Calculated properties

Crystal, Space group, System, Method, Result
PrScO3, #62, -, the Bethe-Salpeter equation (on r2SCAN's bands), binding energy of the lowest singlet exciton by the Bethe-Salpeter equation 0.610 eV; height of the lowest singlet exciton above the lowest triplet 43.7 meV; best-polarised oscillator strength of the first bright exciton 2.3 per nm³; total oscillator strength of the first bright exciton 0.76 per nm³; separation of the lowest singlet from the first that isn't dark 0.000 meV; height of the first bright exciton above the lowest singlet 0.000 meV
Dy2ScAlO6, #14, gap: G0W0, the Bethe-Salpeter equation (on r2SCAN's bands), binding energy of the lowest singlet exciton by the Bethe-Salpeter equation 0.845 eV; height of the first bright exciton above the lowest singlet 0.000 meV; separation of the lowest singlet from the first that isn't dark 0.000 meV; total oscillator strength of the first bright exciton 0.36 per nm³; best-polarised oscillator strength of the first bright exciton 1.1 per nm³; height of the lowest singlet exciton above the lowest triplet 115.2 meV
B9C2N9, #1, -, the Bethe-Salpeter equation (on r2SCAN's bands), binding energy of the lowest singlet exciton by the Bethe-Salpeter equation 0.673 eV; height of the first bright exciton above the lowest singlet 0.000 meV; separation of the lowest singlet from the first that isn't dark 0.000 meV; total oscillator strength of the first bright exciton 2.31 per nm³; best-polarised oscillator strength of the first bright exciton 6.9 per nm³; height of the lowest singlet exciton above the lowest triplet 297.6 meV